Calculated properties

CsSrDyCl₆ (space group P312) was studied in r²SCAN+rVV10, where its electron mass (in the ab plane) equals 3.9 m_e and its electron mass (along c) equals 5.6 m_e.
C₁₀H₁₂N₂O₃S (space group P1̄) was studied in r²SCAN+rVV10, where its electron mass (at 4° from b) equals 3.7 m_e, its electron mass (at 18° from [10−1]) equals 13 m_e and its electron mass (at 6° from [101]) equals 32 m_e.
Bi₂FeGaO₆ (space group P1) was studied in r²SCAN+U, where its electron mass (at 11° from [1−11]) equals 0.48 m_e, its electron mass (at 7° from [110]) equals 0.55 m_e and its electron mass (at 4° from [10−1]) equals 0.57 m_e.
Li₂SrCaBr₆ (space group R3) was studied in r²SCAN+rVV10, where its electron mass (in the ab plane) equals 0.36 m_e and its electron mass (along c) equals 0.39 m_e.
Within r²SCAN+rVV10, Na₂SrOsCl₈ (space group P2/m) is found to have an electron mass (at 6° from [10−1]) of 24 m_e.
Within r²SCAN+rVV10, FrH₂Cl (space group Pmmn) is found to have an electron mass (along a) of 0.36 m_e, an electron mass (along b) of 0.39 m_e and an electron mass (along c) of 1.1 m_e.
C₈H₉NO₂ (space group P2₁/c) was studied in r²SCAN+rVV10, where its electron mass (along b) equals 5.4 m_e and its electron mass (along a) equals 6.9 m_e.
Within r²SCAN, Zn2OSe (space group I-42d) is found to have an electron mass (in the ab plane) of 0.15 m_e and an electron mass (along c) of 0.13 m_e.
C7H16N8O4S2 (space group C2) was studied in r²SCAN+rVV10, where its electron mass (along b) equals 4.5 m_e.
Ra₂LaCu₂CoO₇ (space group Pmmm) was studied in r²SCAN+U, where its electron mass (along b) equals 0.47 m_e, its electron mass (along a) equals 0.71 m_e and its electron mass (along c) equals 3.7 m_e.
Within r²SCAN+U+rVV10, KCa₂MnCl₈ (space group P2/m) is found to have an electron mass (at 20° from the normal to the bc plane) of 17 m_e and an electron mass (along b) of 28 m_e.
Within r²SCAN+rVV10, diphosphorus trisulfide (space group Pmn2₁) is found to have an electron mass (along c) of 0.95 m_e, an electron mass (along a) of 1.7 m_e and an electron mass (along b) of 2.3 m_e.
Within r²SCAN, RaSi₇P₁₀ (space group P1) is found to have an electron mass (at 15° from [01−1]) of 0.25 m_e, an electron mass (at 13° from [011]) of 0.39 m_e and an electron mass (at 12° from the normal to the bc plane) of 1.1 m_e.
Within r²SCAN+rVV10, C₄H₆N₆O₃ (space group C2/c) is found to have an electron mass (at 11° from a) of 22 m_e and an electron mass (along b) of 34 m_e.
Within r²SCAN, Nd₃Tb(PO₄)₄ (space group Cm) is found to have an electron mass (along b) of 2.2 m_e, an electron mass (at 15° from the normal to the bc plane) of 3.0 m_e and an electron mass (at 15° from c) of 3.5 m_e.
lead diiodate (space group P2₁/c) was studied in r²SCAN, where its electron mass (at 6° from the normal to the ab plane) equals 0.84 m_e, its electron mass (at 6° from a) equals 1.7 m_e and its electron mass (along b) equals 2.4 m_e.
arsenic dioxide (space group C2/c) was studied in r²SCAN, where its electron mass (at 23° from [10−1]) equals 0.78 m_e, its electron mass (along b) equals 0.91 m_e and its electron mass (at 20° from [101]) equals 2.0 m_e.
Ba2NpSe4 (space group Pbam) was studied in r²SCAN+rVV10, where its electron mass (along c) equals 3.4 m_e, its electron mass (along b) equals 6.9 m_e and its electron mass (along a) equals 12 m_e.
Tl₂NiCl₃F (space group Immm) was studied in r²SCAN+U, where its electron mass (along a) equals 13 m_e, its electron mass (along b) equals 14 m_e and its electron mass (along c) equals 16 m_e.
Within r²SCAN, rhombohedral chromic sulfide is found to have an electron mass (in the ab plane) of 1.6 m_e and an electron mass (along c) of 0.62 m_e.
Within r²SCAN, KSi₂N₃ (space group Cmc2₁) is found to have an electron mass (along a) of 0.47 m_e, an electron mass (along c) of 0.78 m_e and an electron mass (along b) of 0.98 m_e.
Within r²SCAN, K3RhF6 (space group C2/m) is found to have an electron mass (along b) of 6.0 m_e, an electron mass (at 15° from c) of 7.2 m_e and an electron mass (at 15° from the normal to the bc plane) of 9.0 m_e.
monoclinic lanthanum orthovanadate was studied in r²SCAN, where its electron mass (normal to the ab plane) equals 4.9 m_e, its electron mass (along b) equals 5.0 m_e and its electron mass (along a) equals 13 m_e.
Within r²SCAN+U, Y₂FeSbO₇ (space group Imma) is found to have an electron mass (along c) of 4.4 m_e, an electron mass (along b) of 4.5 m_e and an electron mass (along a) of 6.3 m_e.